First-principles data

Calculations on Ag$_3$Si$_3$AsH$_3$I$_3$ (P$\bar{1}$) with r2SCAN meta-GGA yield a unit cell volume of 672.6 Å³ and a number of atoms in the cell of 26.

With r²SCAN+rVV10, we obtain for HgHfS$_3$ (C2/m) a unit cell volume of 469.2 Å³ and a number of formula units Z of 4.

With BEEF-vdW, we obtain for NiPt$_3$O$_8$ (P$\bar{3}$m1) (remark: doubtful: it relaxed to a cell whose proportions differ from the given one's by over 8%) a conventional cell volume (12 atoms) of 151.1 Å³ and a volume per atom of 12.59 Å³.

With DFT (PBEsol), we obtain for Fe$_2$Co$_2$Al$_3$Si (P4mm) a conventional cell volume of 176.8 Å³, a number of formula units Z of 2 and a volume per atom of 11.05 Å³.

Calculations on HfZrSi$_2$O$_8$ (I$\bar{4}$m2) with PET-OMat-S+D3(BJ) (machine-learned potential) yield a unit cell volume of 262.0 Å³, a number of atoms in the cell of 24 and a volume per atom of 10.92 Å³.

Calculations on 2H-barium nickelate (P63/mmc) with r²SCAN+U yield a conventional cell volume of 132.1 Å³ and a number of formula units Z of 2.

Calculations on WC-type TaN with DFT (PBE) yield a unit cell volume of 21.85 Å³, a number of formula units Z of 1 and a volume per atom of 10.93 Å³.

With HISS, we obtain for GaAl3Sb4 (R3m) a unit cell volume (hexagonal axes) of 692.5 Å³ and a number of atoms in the cell of 24.

With HSE06 hybrid DFT, we obtain for Ta$_2$Cu (P2$_1$/m) a volume of the unit cell of 96.78 Å³ and a number of formula units Z of 2.

Calculations on Ti$_4$InMgC$_2$ (P$\bar{6}$m2) with r2SCAN meta-GGA yield a unit cell volume (Z = 1) of 122.0 Å³ and a volume per atom of 15.25 Å³.

With r²SCAN+rVV10, we obtain for Sb$_2$O$_3$ (P$\bar{3}$m1) a volume of the conventional unit cell (Z = 4) of 363.6 Å³ and a volume per atom of 18.18 Å³.

Calculations on K$_4$HfS$_4$ (P$\bar{4}$2$_1$c) with r²SCAN+rVV10 yield a unit-cell volume of 543.2 Å³ and a number of formula units Z of 2.